Simulation summary

r2SCAN+rVV10 with HSE06 band edges predicts that Ni(111) on ScPO4(100) (zircon structure) has an electron injection barrier of 2.29 eV. r2SCAN+rVV10 with HSE06 band edges predicts that Ag(001) on PbF2(110) (fluorite structure) has an electron injection barrier of 2.28 eV. r2SCAN+rVV10 with HSE06 band edges predicts that a film of FeNi(001) on Ag₂BaSnS₄(001) (remark: this method failed a lab check: a barrier's change between two metals on one substrate) has an electron injection barrier of 1.01 eV and a hole injection barrier of 0.31 eV. hybrid DFT (HSE06) gives Te in place of As at the interface of Ag(110) on GaAs(110) (2.2×10¹⁴ per cm²) (remark: a lone dopant may differ; an idealized interface; the same calculation in r2SCAN failed its lab check on Si and Ge) a Schottky barrier height for electrons, φBn of 0.81 eV and a Schottky barrier height for holes of 0.54 eV.